Crystal & Space group & Theory & Result \\
\hline
γ-Ge3N4 & No. 227 & GGA-PBEsol & volume of the unit cell 557.4 Å³; number of atoms in the cell 56; volume per atom 9.954 Å³ \\
LiFe3O6 & No. 146 & PBE+U & volume of the unit cell (hexagonal axes) 302.1 Å³; number of atoms in the cell 30; volume per atom 10.07 Å³ \\